r2SCAN+D4 gives mercury(I) fluoride (space group F-43m, no. 216) (remark: doubtful: it includes the strain energy of another functional's geometry) an energy relative to the I4/mmm structure of 465.2 meV/atom.